First-principles data

ordered PtNi<sub>2</sub>Al<sub>2.5</sub>Ga<sub>0.5</sub> (space group #107), two solute atoms far from each other by PET-MAD-S 1.6 (machine-learned potential) -> defect–defect interaction energy (negative if attractive) 0.165 eV
MnRu<sub>7</sub>Si<sub>4</sub> (space group #9), two solute atoms far from each other by HSE (remark: doubtful: it includes the strain energy of another functional's geometry) -> defect–defect interaction energy (negative if attractive) -0.079 eV
NbSi7N8O4 (space group P1), far pair by LDA (remark: doubtful: it includes the strain energy of another functional's geometry) -> defect–defect interaction energy (negative if attractive) -0.453 eV